crystal & space group & theory & remark & result \\
\hline
trigonal Rh$_2$Pd$_7$ & P$\bar{3}$1m & r2SCAN meta-GGA & - & volume of the unit cell 131.7 Å³; number of atoms in the cell 9 \\
tetragonal LaVO4 & I41/amd & WC & - & volume of the unit cell (24 atoms) 362.4 Å³ \\
monoclinic AlGa$_3$SnAs$_2$Se & Cm & DFT (PBEsol) & - & volume of the unit cell 394.3 Å³; number of formula units Z 2 \\
K2CaH2Cl2 & P4/mmm & SevenNet-l3i5+D3(BJ) (machine-learned potential) & - & volume of the unit cell (7 atoms) 185.3 Å³ \\
Ru3Sn7 & Im-3m & BEEF-vdW & - & volume of the unit cell 864.0 Å³; number of formula units Z 4; volume per atom 21.60 Å³ \\
tetragonal MoNb$_2$CN$_2$ & I4/mmm & DFT (PBEsol) & - & volume of the unit cell 125.4 Å³; number of atoms in the cell 12 \\
CaB2O4 & Pbcn & HSE06 hybrid DFT & - & volume of the unit cell 312.5 Å³; number of formula units Z 4; volume per atom 11.16 Å³ \\
tetragonal TcNi & P4/mmm & r2SCAN meta-GGA & - & volume of the unit cell (2 atoms) 24.53 Å³; volume per atom 12.27 Å³ \\
monoclinic SrBa$_2$PbTe$_4$ & P2/m & HSE06 hybrid DFT & - & volume of the unit cell (8 atoms) 318.3 Å³ \\
tetragonal CSi$_5$N$_8$ & I$\bar{4}$ & DFT (PBEsol) & - & volume of the unit cell (28 atoms) 250.1 Å³ \\
cubic CaAgBi & F$\bar{4}$3m & PET-OMat-S (machine-learned potential) & - & volume of the unit cell (12 atoms) 342.4 Å³ \\
PbSiN2 & P3m1 & PBE+D3(BJ) & - & volume of the unit cell 60.10 Å³; number of atoms in the cell 4; volume per atom 15.03 Å³ \\
orthorhombic Sr$_8$Ti$_5$Tc$_3$O$_{24}$ & Pmmm & r²SCAN+U & - & volume of the unit cell 485.6 Å³; number of formula units Z 1 \\
KCd2InSe2S2 & Fmm2 & HSE06 hybrid DFT & doubtful: it relaxed to a cell whose proportions differ from the given one's by over 8% & volume of the unit cell (Z = 4) 943.2 Å³ \\
monoclinic KCr$_3$S$_5$ & C2/m & r2SCAN meta-GGA & - & volume of the unit cell (36 atoms) 704.2 Å³ \\
HfIrGe & P-6m2 & vdW-DF-cx & - & volume of the unit cell 49.03 Å³; number of formula units Z 1 \\
triclinic Na$_5$Cu$_3$HAs$_4$O$_{16}$ & P$\bar{1}$ & r²SCAN+U & - & volume of the unit cell 358.1 Å³; number of formula units Z 1; volume per atom 12.35 Å³ \\
tetragonal Nb$_3$O$_2$N & P4/mmm & r2SCAN meta-GGA & - & volume of the unit cell (6 atoms) 75.20 Å³ \\
monoclinic Na$_2$BaHgF$_8$ & P2/m & r2SCAN meta-GGA & - & volume of the unit cell (12 atoms) 184.7 Å³; volume per atom 15.39 Å³ \\
tetragonal ordered HfGe$_{0.5}$Si$_{0.5}$O$_4$ & I$\bar{4}$m2 & PET-OMat-S (machine-learned potential) & - & volume of the unit cell 273.9 Å³; number of atoms in the cell 24 \\
rhombohedral Ga$_5$N$_3$As$_2$ & R3m & DFT (PBEsol) & - & volume of the unit cell (hexagonal axes) 461.8 Å³; number of formula units Z 3; volume per atom 15.39 Å³ \\
Al4TiO8 & C2/m & r2SCAN meta-GGA & - & volume of the unit cell 264.4 Å³; number of atoms in the cell 26 \\
tetragonal GeBi$_2$Te$_4$ & I$\bar{4}$m2 & DFT (PBEsol) & - & volume of the unit cell 451.4 Å³; number of formula units Z 2; volume per atom 32.24 Å³ \\
cubic LiScNiPb & F$\bar{4}$3m & MACE-MPA-0+D3(BJ) (machine-learned potential) & - & volume of the unit cell 249.5 Å³; number of formula units Z 4 \\
tetragonal CoPd$_2$Si$_6$ & I4/mmm & DFT (PBEsol) & - & volume of the unit cell (18 atoms) 261.7 Å³; volume per atom 14.54 Å³ \\
monoclinic Sr$_2$YSbO$_6$ & C2/m & r2SCAN meta-GGA & - & volume of the unit cell (Z = 2) 281.8 Å³ \\
triclinic C$_{21}$H$_{18}$Si & P$\bar{1}$ & r²SCAN+rVV10 & - & volume of the unit cell (80 atoms) 780.0 Å³ \\
monoclinic Cs$_2$Sr$_2$STe$_2$ & C2/m & DFT-LDA & - & volume of the unit cell (14 atoms) 578.0 Å³ \\
rhombohedral SnCd$_3$SeTe$_3$ & R3m & DFT (PBEsol) & - & volume of the unit cell (hexagonal axes) 840.8 Å³; number of formula units Z 3 \\
ZrTaGe2 & No. 47 & DFT (PBE) & - & volume of the unit cell 72.56 Å³; number of formula units Z 1 \\
rhombohedral Ru$_2$Ag & R32 & PET-OMat-S (machine-learned potential) & - & volume of the unit cell (hexagonal axes) 271.1 Å³; number of formula units Z 6 \\
orthorhombic CaMgZn & Pnma & DFT (PBE) & - & volume of the unit cell 298.9 Å³; number of atoms in the cell 12 \\